First-principles data

Calculations on Ba₄BiAsO₈ in Cmmm with r²SCAN+D3(BJ)+SOC yield a conventional cell volume of 463.9 Å³ and a number of formula units Z of 2.

With CHGNet 0.3.0 (machine-learned potential), we obtain for scrutinyite-type SnO₂ a conventional cell volume of 148.6 Å³, a number of atoms in the cell of 12 and a volume per atom of 12.38 Å³.

With DFT-HSE06, we obtain for CGe₂Pb₃Si₂ in Cm a conventional cell volume (Z = 2) of 390.3 Å³ and a volume per atom of 24.39 Å³.

With DFT-PBEsol, we obtain for HgAsAlSeTe₃ in P1 a conventional cell volume of 211.2 Å³, a number of formula units Z of 1 and a volume per atom of 30.17 Å³.

Calculations on KGaTe2 in Fdd2 with DFT-r2SCAN yield a conventional cell volume (Z = 8) of 1173 Å³ and a volume per atom of 36.66 Å³.

Calculations on Ga₄Al₂P₅As in Pmm2 with PET-MAD-S 1.6 (machine-learned potential) yield a conventional cell volume of 248.8 Å³ and a number of atoms in the cell of 12.

With DFT-r2SCAN, we obtain for Ba₂PdZn₅ in Cmcm a conventional cell volume of 739.8 Å³, a number of atoms in the cell of 32 and a volume per atom of 23.12 Å³.

With PET-MAD-S 1.6 (machine-learned potential), we obtain for NbPd₂ in Immm a conventional cell volume of 93.84 Å³ and a number of formula units Z of 2.

With r²SCAN+rVV10, we obtain for TlReCl₄ in P1̄ a conventional cell volume of 320.0 Å³ and a number of formula units Z of 2.

Calculations on TiAs2S6 in R3 with rVV10 yield a conventional cell volume (hexagonal axes) of 658.2 Å³ and a number of formula units Z of 3.

Calculations on TiSi₂O₆ in C222 with rigid-ion Morse (force field) yield a conventional cell volume (Z = 2) of 279.3 Å³.

With DFT-r2SCAN, we obtain for PbTeF₆ in Fdd2 a conventional cell volume of 1942 Å³, a number of formula units Z of 16 and a volume per atom of 15.17 Å³.